Calculated properties

compound; space group; case; expt.; functional; heat of formation [eV per atom]
Bi2O3; P21/m, No. 11; -; Bi2O3 (monoclinic, P21/c): formation enthalpy = -1.19 eV/atom (298 K); r2SCAN meta-GGA; -1.24
V3Mn2Al3; Immm, No. 71; -; -; r2SCAN meta-GGA; -0.32
Ag8In; I4/mmm, No. 139; -; -; r2SCAN meta-GGA; -0.02
HgZn3S4; Amm2, No. 38; ordered Imm2 structure; -; HSE06 hybrid DFT; -0.74